| Compound | Symmetry | Case | Theory | Remark | Result |
|---|---|---|---|---|---|
| Hf₄IrAu | P4/mmm | - | GGA-PBEsol | - | lowest ω_opt(Γ) (< 0 if imaginary) 64.60 cm-1 |
| HfGaAl2 | P4/mmm | - | HSE06 | - | lowest ω_opt(Γ) (< 0 if imaginary) 122.6 cm-1 |
| AgCuAl₂Se₄ | I4̄2m | - | vdW-DF-cx | - | lowest ω_opt(Γ) (< 0 if imaginary) 37.05 cm-1 |
| YGaAlN₃ | P6₃mc | - | r²SCAN | - | lowest ω_opt(Γ) (< 0 if imaginary) 19.57 cm-1; isotropic average of the lattice thermal conductivity tensor at room temperature 30.21 W m⁻¹ K⁻¹; phonon thermal conductivity perpendicular to the c-axis at room temperature 39.63 W m⁻¹ K⁻¹; κL,c(300 K) 11.38 W m⁻¹ K⁻¹; Tr(κL)/3 at room temperature with zero isotopic mass variance 30.75 W m⁻¹ K⁻¹ |
| InSiTe₂S | C2 | - | PET-OMat-S+D3(BJ) (machine-learned potential) | - | lowest ω_opt(Γ) (< 0 if imaginary) 31.46 cm-1 |
| Pd₂B | Pnnm | +1% axial strain in the [001] direction | HSEsol | - | lowest ω_opt(Γ) (< 0 if imaginary) 105.8 cm-1 |
| MoO2 | P42/mnm | on the lattice of VO2 | r²SCAN | - | lowest ω_opt(Γ) (< 0 if imaginary) -365.0 cm-1 |
| Ge2Sn5Si | Cmm2 | -3% biaxial strain in the (001) plane | GFN1-xTB (tight binding) | doubtful: it relaxed to a cell whose proportions differ from the given one's by over 8% | lowest ω_opt(Γ) (< 0 if imaginary) -37.28 cm-1 |
| SeTe₂ | P1 | (001) plane strained biaxially by +1% | rVV10 | - | lowest ω_opt(Γ) (< 0 if imaginary) 45.71 cm-1 |
| D022 NbPd₃ | - | [110], [001] shear strain component = +3.6% | HSE06 | - | lowest ω_opt(Γ) (< 0 if imaginary) 135.6 cm-1 |
| Hf₅Mo | Cmmm | at the lattice parameters of Ta₅Mo | HSE06 | - | lowest ω_opt(Γ) (< 0 if imaginary) -27.70 cm-1 |
| rhombohedral BiFeO₃ | - | (101̄0) plane strained biaxially by +1% | HSE06 | - | lowest ω_opt(Γ) (< 0 if imaginary) 69.65 cm-1 |